CV$_{2}$ [P-3m1], +1.8% shear, axes [0001] and [1-100] | MS0 | electronic DOS in a window of about ±0.2 eV centered on the Fermi energy 0.413 states/eV per atom | mean Fermi speed 2.276 10⁵ m/s | energy relative to the unstrained structure 1.499 meV atom⁻¹ | shear stress σ$_{s}$ 2.294 GPa
Na2PbI4 [Cmmm] | r2SCAN+rVV10 | modulus of rigidity 8.5 GPa | Young's modulus of elasticity 21.3 GPa | ν 0.26 | theoretical density 4.83 g/cm^3 | modulus of hydrostatic compression 14.5 GPa | Ranganathan–Ostoja-Starzewski anisotropy index 0.31